Ir2FeGa [Fm-3m] by DFT (r2SCAN) => distance to the convex hull 0.0 meV per atom, cohesive energy 5.79 eV/atom, D(EF) 0.52 per eV per atom, unrenormalised electronic heat capacity coefficient 4.92 mJ/(mol K²), ρ 15.47 g/cm^3, heat of formation with spin-orbit effects included -0.329 eV/atom
GaRh2Mg2 [P4/mbm] by DFT (r2SCAN) => distance to the convex hull 5 meV per atom, cohesive energy 4.05 eV/atom, D(EF) 0.24 per eV per atom, unrenormalised electronic heat capacity coefficient 2.80 mJ/(mol K²), ρ 6.58 g/cm^3
Zr3PdPtAuZn3 [P-6] by DFT (r2SCAN) => distance to the convex hull 7 meV per atom, cohesive energy 4.55 eV/atom, D(EF) 0.65 per eV per atom, unrenormalised electronic heat capacity coefficient 13.77 mJ/(mol K²), ρ 10.17 g/cm^3, heat of formation with spin-orbit effects included -0.702 eV/atom
Hf4C2Sb [Cmcm] by DFT (r2SCAN) => distance to the convex hull 76 meV per atom, cohesive energy 6.98 eV/atom, D(EF) 0.26 per eV per atom, unrenormalised electronic heat capacity coefficient 4.20 mJ/(mol K²), ρ 12.32 g/cm^3, heat of formation with spin-orbit effects included -0.804 eV/atom
Ru3FeV [P-1] by DFT (r2SCAN) => distance to the convex hull 139 meV per atom, cohesive energy 5.68 eV/atom, D(EF) 0.81 per eV per atom, unrenormalised electronic heat capacity coefficient 9.50 mJ/(mol K²), ρ 10.36 g/cm^3
Hf4GeC2P [P-6m2] by DFT (r2SCAN) => distance to the convex hull 37 meV per atom, cohesive energy 7.05 eV/atom, D(EF) 0.29 per eV per atom, unrenormalised electronic heat capacity coefficient 5.44 mJ/(mol K²), ρ 11.26 g/cm^3, heat of formation with spin-orbit effects included -1.061 eV/atom
VNb5 [Cmmm] by DFT (r2SCAN) => distance to the convex hull 34 meV per atom, cohesive energy 6.12 eV/atom, D(EF) 1.17 per eV per atom, unrenormalised electronic heat capacity coefficient 16.50 mJ/(mol K²), ρ 8.16 g/cm^3
Ga9Zn2Mg3 [Immm] by DFT (r2SCAN) => distance to the convex hull 64 meV per atom, cohesive energy 2.44 eV/atom, D(EF) 0.32 per eV per atom, unrenormalised electronic heat capacity coefficient 10.4 mJ/(mol K²), ρ 5.55 g/cm^3